SrCuNb2O6F (I-4m2); r²SCAN + spin-orbit coupling (remark: The undoped crystal's own electrons and holes change the coefficient by 10 μV/K or more up to 10²⁰ per cm³ at 300 K, up to 10²¹ at 600 K and up to 10²¹ at 900 K, and the second set's often at heavier doping and lower temperature too. Those values, of which some even have their sign reversed, hang on the gap, and on giving electrons and holes the same relaxation time. r2SCAN usually makes a gap too narrow. HSE06 gives these bands a gap of 1.28 eV; The holes are so heavy that they may hop rather than move in bands, which the calculation assumes); intrinsic carrier density at 300 K 7e+18 cm^-3; intrinsic carrier density at 600 K 8e+19 cm^-3; intrinsic carrier density at 900 K 2.1e+20 cm^-3